DFT results

We ran r²SCAN on Rb3Li2ScF9 [P-3m1] and found that its unit cell volume is 212.1 Å³ and its number of atoms in the cell is 15.